formula, space group, functional, result
InGaBi2, P4/mmm, PW91, volume of the conventional unit cell 112.6 Å³; number of atoms in the cell 4
zinc-blende CdTe, -, DFT (LDA), volume of the conventional unit cell (8 atoms) 260.7 Å³
BaNb2O12Sc2Sr3, P4mm, DFT-PBE, volume of the unit cell 275.7 Å³; number of formula units Z 1
Fe2Ta5Ti, P-4m2, EAM (force field), cell volume 132.3 Å³; number of formula units Z 1
Ta2Co3Ge, P63/mmc, DFT-r2SCAN, unit-cell volume 155.3 Å³; number of atoms in the cell 12
Sn2HfGe3Se12, P1, MACE-MPA-0 (machine-learned potential), unit-cell volume 545.4 Å³; number of formula units Z 1; volume per atom 30.30 Å³
CoCu7Li4Si4, P-43m, DFT-r2SCAN, unit-cell volume (16 atoms) 182.9 Å³
BiCl5La2Na2, I4/mmm, rev-vdW-DF2, unit cell volume 688.6 Å³; number of formula units Z 2